Simulation summary

AM05 predicts that monoclinic GeSi3O8 (C2) has a conventional cell volume (24 atoms) of 326.3 Å³.
r²SCAN gives BaCa3Au2O4Cl2 (Pm) a cell volume V of 245.8 Å³ and a number of atoms in the cell of 12.
r²SCAN gives MoSi2-type Au2Al a unit cell volume of 98.28 Å³ and a number of atoms in the cell of 6.
r²SCAN gives tetragonal Zr2Ru (P4/mmm) a unit cell volume of 114.9 Å³ and a number of formula units Z of 2.